## CrFeCo2 (P4/mmm)
DFT (r2SCAN) results
volume of the conventional unit cell: 45.64 Å³
number of atoms in the cell: 4